Computed values

When Ba2TaSnO6 (space group P4/mmm) is calculated with HSE06, the unit cell volume is 144.9 Å³ and the number of formula units Z is 1.